Calculations on TiNb6Au (Amm2) with DFT (r2SCAN) yield a heat of formation of -0.10 eV per atom. With DFT (r2SCAN), we obtain for the (1 1 1) facet of double perovskite LiBa2OsO6 (half a plane of Li termination above BaO3) a specific surface energy of 0.64 J/m^2. Calculations on La2Cu2AsO2Te (P4mm) with DFT (r2SCAN) yield a Fermi-level density of states of 0.22 per eV per atom. With r2SCAN+rVV10, we obtain for Na2UI6 (R-3) an E_above_hull of 0.0 meV/atom, a cohesive energy per atom of 3.15 eV per atom, a crystal density of 4.87 g/cm^3 and a formation enthalpy with spin-orbit coupling of -1.251 eV per atom. Calculations on CsGa(SeO4)2 (C2/m) with DFT (r2SCAN) yield an average Bader volume of Cs of 36.2 Å³, an average Bader volume of Ga of 6.8 Å³, an average Bader volume of Se of 8.3 Å³ and an average Bader volume of O of 15.8 Å³. With r2SCAN+rVV10 with HSE06 band edges, we obtain for the Fe(100)/ML WSSe (Se side down) junction (remark: this method failed a lab check: a barrier's change between two contacts, against spectra) an Ec − EF at the interface of 0.643 eV and an EF − Ev at the interface of 1.287 eV. In experiments on InPO4 (Cmcm), the refractive index is 1.608 (orthorhombic, least principal value). Calculations on CrVO4-type InPO4 with r2SCAN+D3(BJ) (remark: doubtful: it relaxed to a cell whose proportions differ from the given one's by over 8%) yield a min. optical phonon freq. at Γ (imag. as negative) of 68.69 1/cm, a mean electronic dielectric constant ε∞ of 3.284 and a directionally averaged long-wavelength refractive index of 1.812. With r2SCAN+rVV10, we obtain for a PtSeS/Mo0.5W0.5Te2 heterobilayer an areal binding energy of 16.1 meV Å⁻², an interlayer spacing of 3.58 angstrom and an interfacial dipole step ΔV of 0.221 eV. Calculations on InHf3S6 (Cm) with r2SCAN+rVV10 yield a volume of 25.4 Å^3/atom. Calculations on Sr4GaMoO8 (Cmmm) with r2SCAN+U yield a heat of formation of -2.79 eV per atom. With r2SCAN+U+rVV10, we obtain for LiFe2Cl6 (C2) a hole effective mass along [001] of 12 mₑ. Calculations on Fm-3m PbS(110) grown on Pbca ZnSb(010) with r2SCAN+rVV10 yield a work of separation per unit area of 0.57 J/m^2 and a shortest interatomic distance across the interface of 2.29 angstrom.